tetragonal AlFe3V2 (P4/mmm) / PBEsol / volume of the conventional unit cell (Z = 1) 68.05 Å³
tetragonal Ga8Hf (I4/mmm) / PET-OMAD-S (machine-learned potential) / cell volume V 308.3 Å³ / number of formula units Z 2
orthorhombic CdIr7 (Immm) / r²SCAN / unit cell volume (Z = 2) 234.7 Å³
hexagonal Cd3B2Pb3C2 (P-6m2) / PET-OMAD-S (machine-learned potential) / cell volume V 191.1 Å³ / number of atoms in the cell 10
triclinic Ag3Li3P2S8 (P1) / r²SCAN / conventional cell volume 327.8 Å³ / number of atoms in the cell 16
orthorhombic CoCO3F (Pnma) / r2SCAN+U+rVV10 / unit cell volume 242.6 Å³ / number of atoms in the cell 24
rock-salt SrTe (Fm-3m) / PET-OMat-S (machine-learned potential) / unit cell volume (Z = 4) 304.3 Å³
tetragonal Al2GaLiAs2Se2 (P-4m2) / r2SCAN+rVV10 / conventional cell volume 181.4 Å³ / number of atoms in the cell 8
rhombohedral MnSrLi3N3 (R-3) / r²SCAN / unit-cell volume (hexagonal axes, Z = 6) 556.8 Å³
orthorhombic YGeSbTe4 (Pnma) / r²SCAN / unit-cell volume 954.0 Å³ / number of atoms in the cell 28 / volume per atom 34.07 Å³
rhombohedral Sn7SSe5Te (R3m) / PET-OMat-S (machine-learned potential) / conventional cell volume (hexagonal axes) 1177 Å³ / number of formula units Z 3 / volume per atom 28.02 Å³
orthorhombic CoMg2Ge6 (Cmce) / r²SCAN / unit cell volume (Z = 8) 1293 Å³